crystal & space group & theory & remark & highest optical phonon frequency at Γ [1/cm] \\
\hline
TiW2 & I4/mmm & GGA-PBEsol & without LO-TO splitting & 268 \\